DFT results

formula & space group & functional & remark & result \\
\hline
ScGa$_7$N$_8$ & Cm & r2SCAN & - & single-axis rms displacement u$_{rms}$ (Sc, 298 K) 0.063 Å; single-axis rms displacement u$_{rms}$ (Ga, 298 K) 0.060 Å; single-axis rms displacement u$_{rms}$ (N, 298 K) 0.065 Å \\
Sc$_2$RhCuIn$_4$ & Amm2 & r2SCAN & - & Sc 3d orbital occupancy per atom 1.8; band center ε_3d − E$_F$ of occupied Sc states -1.71 eV; Rh 4d orbital occupancy per atom 8.5; band center ε_4d − E$_F$ of occupied Rh states -2.40 eV; Cu 3d orbital occupancy per atom 9.7; band center ε_3d − E$_F$ of occupied Cu states -3.49 eV \\
Li2MnO2 & P-3m1 & r2SCAN+U & - & maximum on-site magnetic moment 4.28 μ_B; magnetisation μ$_{0M}$ 0.00 T; energy of the lowest non-ferromagnetic order relative to the ferromagnetic state -20 meV per magnetic atom \\
Mg$_2$FeIrP$_2$ & Ibam & r2SCAN & - & largest sphere-integrated spin magnetic moment 1.54 μ_B \\
Al$_5$W$_{28}$Zr$_{67}$ amorphous alloy & - & r2SCAN & a learned potential made the glass; some cells are partly ordered & harmonic c$_V$ at 500 K 0.215 J/(g K); harmonic c$_V$ at 600 K 0.217 J/(g K) \\
NaK2F3 & I4/mmm & r2SCAN & - & heat of formation -2.88 eV atom⁻¹ \\
a-Ti$_{0.72}$Al$_{0.17}$Bi$_{0.06}$Nb$_{0.05}$O$_{1.91}$ & - & r2SCAN & a learned potential made the glass & total dielectric constant (electronic + ionic) 26.861 \\
amorphous Cu64La23Al13 & - & r2SCAN & a learned potential made the glass; this method failed its lab check & total thermal conductivity at 100 K 2.03 W/mK; total thermal conductivity at 150 K 2.90 W/mK; total thermal conductivity at 200 K 3.76 W/mK; total thermal conductivity at 250 K 4.61 W/mK; total thermal conductivity at 400 K 7.18 W/mK; total thermal conductivity at 500 K 8.90 W/mK \\